Computed values

## GaSe2 [P-1]
an optimally tuned hybrid (PBE-based) results
optimally tuned αSR: 31.5 %
Wannier function spread (tuning orbital): 2.14 Å²